Calculated properties

When CdAs2 (100) [I4_122] (top layer half a plane of Cd, then As, from the bulk band edges) is calculated with r²SCAN+rVV10, the VBM depth below vacuum is 4.55 eV.
When the (10-14) surface of LaAgTeS [R-3m] (ending in AgS over LaTe, from the bulk band edges) is calculated with HSE06 hybrid DFT, the VBM depth below vacuum is 5.30 eV.
We ran r²SCAN+rVV10 on the (130) surface of BaPdS2 [Cmcm] (ending in S over BaS, from the bulk band edges) and found that its VBM depth below vacuum is 4.39 eV.
We ran r2SCAN meta-GGA on BaSeO4 (210) [Pnma] (top layer O, then O and 2 O, from the bulk band edges) and found that its VBM depth below vacuum is 8.09 eV.
We ran HSE06 hybrid DFT on the (11-20) surface of KInO2 [P63/mmc] (6.6 Å film) and found that its VBM depth below vacuum is 5.02 eV.
When a sheet of ordered GaSe0.5S0.5 [R3m] (2-layer-thick film) is calculated with HSE06@PBE (remark: doubtful), the VBM depth below vacuum is 6.38 eV.
When FeSn(PO4)2 (10-1) [P2_1/m] (top layer 2 O, then SnO, from the bulk band edges) is calculated with HSE06 hybrid DFT, the VBM depth below vacuum is 6.54 eV.
We ran r2SCAN meta-GGA on LiCu2PS4 (110) [Pmn2_1] and found that its VBM depth below vacuum is 5.02 eV.
When a sheet of HfSSe (at the lattice parameters of TaSSe) is calculated with r2SCAN meta-GGA, the VBM depth below vacuum is 6.31 eV.
When C11H18CdO10 (101) [P-1] (top layer H (out of H3O), then H2O (out of H3O) and O, from the bulk band edges) is calculated with HSE06 hybrid DFT, the VBM depth below vacuum is 6.00 eV.
We ran r2SCAN meta-GGA on Co2Si-type Sr2Ge (001) (top layer Sr, then Ge, from the bulk band edges) and found that its VBM depth below vacuum is 2.44 eV.
We ran r2SCAN meta-GGA on the (010) surface of Cs3AlO3 [P21/c] and found that its VBM depth below vacuum is 2.39 eV.